At the DFT (r2SCAN) level, Rh3Ir2O7 (P3, No. 143) shows a G of 81 GPa and a Young's modulus of 216 GPa. According to DFT (r2SCAN), CeIr2B2C (I4/mmm) has a Ce 5d partial density of states at the Fermi level per eV per Ce atom of 0.25, a Ce 4f partial density of states at the Fermi level per eV per Ce atom of 0.92, an Ir 5d partial density of states at the Fermi level per eV per Ir atom of 0.24, a B 2p partial density of states at the Fermi level per eV per B atom of 0.046 and a C 2p partial density of states at the Fermi level per eV per C atom of 0.046.